Sr2CaP2 (Ibam), interstitial Sr, in the growth that favours it most by r2SCAN+rVV10 with HSE06 band edges (remark: further charges may be stable) => formation energy at the VBM for charge state +2 -0.29 eV, formation energy at the VBM for charge state 0 2.92 eV